Simulation summary

Q: What does r²SCAN give for Mn3Al2B2 in Cmmm?
A: The volume of the conventional unit cell is 152.9 Å³ and the number of atoms in the cell is 14.

Task: estimate the r2SCAN+rVV10 result for triclinic GeSb2Se6 in P-1, No. 2.
Answer: unit cell volume (Z = 2) 507.8 Å³

Task: estimate the PBEsol result for tetragonal Ba3Lu2Se6 in I4/mmm, No. 139.
Answer: unit cell volume 699.1 Å³ and number of atoms in the cell 22

Task: estimate the r²SCAN result for tetragonal CdZn2Ge3As2P4 in I-42d, No. 122.
Answer: unit-cell volume 1037 Å³ and number of atoms in the cell 48

Q: What does EAM (force field) give for orthorhombic Ag4Al3 in Immm, No. 71 (remark: doubtful: it relaxed to a cell whose proportions differ from the given one's by over 8%)?
A: The unit cell volume is 234.2 Å³ and the number of atoms in the cell is 14.

Task: estimate the HSE06 result for hexagonal TaAl3 (tantalum trialuminide) in P6_3/mmc, No. 194.
Answer: unit cell volume (Z = 2) 126.7 Å³

Q: What does PET-OMAD-S+D3(BJ) (machine-learned potential) give for HfSe2 in R-3m?
A: The unit cell volume (hexagonal axes, Z = 3) is 207.9 Å³.

Task: estimate the HSE06 result for monoclinic K5BaTaP4 in Cc, No. 9.
Answer: cell volume 1428 Å³, number of formula units Z 4 and volume per atom 32.46 Å³